First-principles data

* film of vanadium diboride on SiGe(110): r2SCAN with HSE06 band edges (remark: this method failed its lab check) n-type Schottky barrier height 0.61 eV, p-type Schottky barrier height 0.42 eV
* I4/mcm Ni2B(211) on Pnma SrCaGe(001): r2SCAN+rVV10 with HSE06 band edges (remark: this method failed a lab check: a barrier's change between two metals on one substrate) n-type Schottky barrier height 0.73 eV, p-type Schottky barrier height 0.12 eV
* tetragonal magnesium antimonate (100) covered by orthorhombic Ag3Sn(001): r2SCAN+rVV10 with HSE06 band edges (remark: this method failed a lab check: a barrier's change between two metals on one substrate) n-type Schottky barrier height 0.00 eV, p-type Schottky barrier height 3.27 eV
* film of VAu2 on aluminum nitride (0001): r2SCAN with HSE06 band edges (remark: this method failed its lab check) n-type Schottky barrier height 2.64 eV, p-type Schottky barrier height 2.97 eV
* cubic zirconia(111) covered by orthorhombic ruthenium diboride (001), lattice match 2: r2SCAN+rVV10 with HSE06 band edges (remark: this method failed a lab check: a barrier's change between two metals on one substrate) n-type Schottky barrier height 1.33 eV, p-type Schottky barrier height 3.67 eV
* titanium(0001) bonded to diamond-structured carbon(111): r2SCAN+rVV10 with HSE06 band edges n-type Schottky barrier height 3.98 eV
* hafnium(0001) bonded to yttrium fluoride (010): r2SCAN+rVV10 with HSE06 band edges n-type Schottky barrier height 2.94 eV
* monolayer GeS on Au(100): r2SCAN+rVV10 with HSE06 band edges (remark: this method failed a lab check: a barrier's change between two contacts, against spectra) n-type Schottky barrier height 1.077 eV, p-type Schottky barrier height 1.323 eV
* Pm-3m BaMoO3(110) on C2/m Ga2O3(100): r2SCAN+rVV10 with HSE06 band edges (remark: this method failed a lab check: a barrier's change between two metals on one substrate) n-type Schottky barrier height 0.49 eV, p-type Schottky barrier height 3.67 eV
* gold(111) bonded to molybdenum trioxide (100): r2SCAN+rVV10 with HSE06 band edges n-type Schottky barrier height 0.41 eV
* film of Nb3Os on InGaP2(110): r2SCAN with HSE06 band edges (remark: this method failed its lab check) n-type Schottky barrier height 0.96 eV, p-type Schottky barrier height 0.78 eV
* Pm-3m ScPt(110) on F-43m BeSe(110): r2SCAN+rVV10 with HSE06 band edges (remark: this method failed a lab check: a barrier's change between two metals on one substrate) n-type Schottky barrier height 1.07 eV, p-type Schottky barrier height 2.26 eV
* film of purple plague on zinc telluride (110): r2SCAN with HSE06 band edges (remark: this method failed a lab check: a barrier's change between two contacts on one III–V crystal; this method failed a lab check: a barrier's change between two nitrides or other such compounds on Si or Ge) n-type Schottky barrier height 0.77 eV, p-type Schottky barrier height 1.19 eV
* cubic lithium antimonide (100) covered by orthorhombic zirconium disilicide (010): r2SCAN+rVV10 with HSE06 band edges (remark: this method failed a lab check: a barrier's change between two metals on one substrate) n-type Schottky barrier height 0.697 eV, p-type Schottky barrier height 0.331 eV
* film of lanthanum dicarbide on SiGe(110): r2SCAN with HSE06 band edges (remark: this method failed its lab check) n-type Schottky barrier height 0.69 eV, p-type Schottky barrier height 0.35 eV
* cubic ceria(111) covered by hexagonal tantalum disulfide (0001): r2SCAN+rVV10 with HSE06 band edges (remark: this method failed a lab check: a barrier's change between two metals on one substrate) n-type Schottky barrier height 2.25 eV, p-type Schottky barrier height 1.23 eV